r²SCAN gives In3Al2P3As2 (space group Imm2, #44) (biaxially strained by -1% in the (001) plane) a wavenumber of the lowest-lying optical phonon at the Brillouin zone centre (negative if imaginary) of 47.91 cm⁻¹.
GGA-PBEsol predicts that TaCo4Al5 (space group P4/mmm) has a wavenumber of the lowest-lying optical phonon at the Brillouin zone centre (negative if imaginary) of 83.62 cm⁻¹.
HISS gives AlB2-type zirconium diboride a wavenumber of the lowest-lying optical phonon at the Brillouin zone centre (negative if imaginary) of 483.5 cm⁻¹.
MACE-MPA-0 (machine-learned potential) predicts that VRuNi2 (space group P4/mmm, #123) has a wavenumber of the lowest-lying optical phonon at the Brillouin zone centre (negative if imaginary) of 141.1 cm⁻¹.
HSE gives Ga2SbS4 (space group I4/m, #87) ((001)-plane biaxial strain: +2.4%, cell clamped out of plane) a wavenumber of the lowest-lying optical phonon at the Brillouin zone centre (negative if imaginary) of -56.90 cm⁻¹.
r²SCAN gives ordered In0.5Al0.5P (space group P3m1, #156) (biaxially strained by +3% in the (0001) plane) a wavenumber of the lowest-lying optical phonon at the Brillouin zone centre (negative if imaginary) of 83.70 cm⁻¹, an orientation-averaged phonon thermal conductivity at room temperature of 34.60 W m-1 K-1, a 300 K lattice thermal conductivity (LTC) transverse to the c axis of 38.84 W m-1 K-1, a c-axis lattice thermal conductivity at room temperature of 26.11 W m-1 K-1 and a mean κ_lat of the monoisotopic crystal at room temperature of 34.71 W m-1 K-1.
r²SCAN gives K2CaMgAs2 (space group P-4m2, #115) a wavenumber of the lowest-lying optical phonon at the Brillouin zone centre (negative if imaginary) of 77.02 cm⁻¹, a direction-averaged optical dielectric constant of 5.647 and a polarization-averaged long-wavelength refractive index of 2.376.
r²SCAN gives SrIrZn2 (space group R3m, #160) a wavenumber of the lowest-lying optical phonon at the Brillouin zone centre (negative if imaginary) of 64.21 cm⁻¹.
EAM (force field) gives Fe7Co (space group R-3m, #166) a wavenumber of the lowest-lying optical phonon at the Brillouin zone centre (negative if imaginary) of 139.8 cm⁻¹.
EAM (force field) gives Pt3CuAl2 (space group P3m1, #156) (remark: doubtful: it relaxed to a cell whose proportions differ from the given one's by over 8%) a wavenumber of the lowest-lying optical phonon at the Brillouin zone centre (negative if imaginary) of 34.55 cm⁻¹.
GGA-PBEsol gives ScMgAu2 (space group P4/mmm, #123) a wavenumber of the lowest-lying optical phonon at the Brillouin zone centre (negative if imaginary) of 65.45 cm⁻¹, a phonon contribution to the basal-plane electrical resistivity at room temperature of 14.12 uOhm cm, a phonon resistivity ρph parallel to c at room temperature of 11.76 uOhm cm, an EPC constant λ of 0.437 and an electronic mean free path ℓ at room temperature of 7.814 nm.
MACE-MPA-0 (machine-learned potential) gives Cu2SnBi (space group P-3m1) a wavenumber of the lowest-lying optical phonon at the Brillouin zone centre (negative if imaginary) of 48.80 cm⁻¹.
PET-MAD-S 1.6 (machine-learned potential) gives AgIn2PSe2 (space group I-4m2, #119) (biaxially strained by -0.5% in the (001) plane) a wavenumber of the lowest-lying optical phonon at the Brillouin zone centre (negative if imaginary) of 30.85 cm⁻¹.
GGA-PBEsol predicts that MgZnSeTe (space group I212121, #24) (P = 8 GPa) has a wavenumber of the lowest-lying optical phonon at the Brillouin zone centre (negative if imaginary) of 27.14 cm⁻¹.
PET-OMAD-S (machine-learned potential) gives NbTiSi4 (space group C2/m) a wavenumber of the lowest-lying optical phonon at the Brillouin zone centre (negative if imaginary) of 163.2 cm⁻¹.
GGA-PBEsol predicts that Pt7Al (space group Fm-3m, #225) has a wavenumber of the lowest-lying optical phonon at the Brillouin zone centre (negative if imaginary) of 51.32 cm⁻¹.